First-principles data

| Formula | Space group | Method | Convex hull distance ΔE_hull [meV atom⁻¹] | Cohesive energy [eV atom⁻¹] | DOS(EF) [per eV per atom] | Bare Sommerfeld coefficient [mJ/(mol K²)] | Mass density [g/cm3] |
|---|---|---|---|---|---|---|---|
| intermetallic Ca3Ga5 | Cmcm | r²SCAN | 0.0 | 3.14 | 0.24 | 4.48 | 4.40 |